compound, symmetry, case, functional, shear modulus [GPa], tensile modulus [GPa], observed
grattarolaite (Fe3O3(PO4)), -, -, DFT-r2SCAN, 54, 144, -
Co2 O3, #167, -, r²SCAN+U, 172, 428, -
O1 Tl2, #164, -, r²SCAN+rVV10, 13, 34, -
Ag2 C12 Se3 Sr2, #1, -, r²SCAN+rVV10, 54, 135, -
MgNiGa, Imma, -, DFT-r2SCAN, 69, 171, -
YCu2, Imma, -, DFT-PBE, 21.5, 59, -
SrUO4, R-3m, -, DFT-r2SCAN, 55, 148, -
Po2 Ru1, #12, -, r²SCAN+rVV10, 31, 81, -
Al7 Ni7 Pt2, #166, -, DFT-PBE, 43.6, 120, -
Al7 Ho2, #12, -, DFT-PBE, 50.5, 124, -
Cd1 Ra1 Sn1 Te4, #82, -, r²SCAN+rVV10, 11, 27, -
As1 Rh1 S1, #31, -, DFT-r2SCAN, 88, 221, -
Al1 F4 O1 Sb1, #9, -, DFT-r2SCAN, 29, 70, -
In2 Li1 Yb2 Zn1, #187, -, DFT-r2SCAN, 28.5, 70, -
Cl6 Ni1 Pu1, #148, -, r²SCAN+U, 18.1, 43.9, -
Ba2 F6 Ni1, #139, -, r²SCAN+U, 34, 88, -
Na2ZnH4, I-4, -, DFT-r2SCAN, 5, 14, -
TbRhZn, Pnma, -, DFT-PBE, 31.2, 85, -
GdPdBi, F-43m, -, DFT-r2SCAN, 40, 104, "Young's modulus = 102 GPa (half-Heusler, polycrystal, spark plasma sintered, PEM)"
Be2 Ni1, #62, -, DFT-r2SCAN, 104, 260, -
In1 O3 Y1, #185, -, DFT-r2SCAN, 64, 170, -
Fe4 P3 Si1, #6, non-spin-polarized, DFT-r2SCAN, 155, 378, -
B4 Ir9 La3 Pb2, #12, non-spin-polarized, DFT-r2SCAN, 43, 119, -
As3 Na1 Zn4, #160, -, DFT-r2SCAN, 23, 61, -
Ti3Hg2Cd3B4, P-6m2, -, DFT-r2SCAN, 43, 113, -
Al1 F4 Na1, #63, -, DFT-PBE, 38.2, 96, -
O6 Rb2 Si1 Te1, #163, -, r²SCAN+rVV10, 49, 122, -
Cu2ThSe4, Cccm, -, r²SCAN+rVV10, 20, 54, -
orthorhombic perovskite RbNbO3, -, -, r²SCAN+rVV10, 56, 142, -
NpTeSe, Immm, -, r²SCAN+rVV10, 36, 89, -
Nb3 Si2, #127, -, DFT-r2SCAN, 122, 305, -
LaTe2, P4/nmm, -, DFT-r2SCAN, 26.5, 69, -